First-principles data

PBE predicts that La4O8PbSr (space group Amm2, orthorhombic) has a unit cell volume (Z = 2) of 504.1 Å³. r2SCAN gives GeMn7N2 (space group P4/mmm, tetragonal) a unit cell volume of 126.5 Å³, a number of formula units Z of 1 and a volume per atom of 12.65 Å³. r2SCAN gives KSbSe2Y2 (space group P-3m1, trigonal) a unit cell volume (Z = 1) of 177.4 Å³. r2SCAN gives Ge3SiSn8 (space group P-4, tetragonal) a unit cell volume of 379.3 Å³, a number of atoms in the cell of 12 and a volume per atom of 31.61 Å³.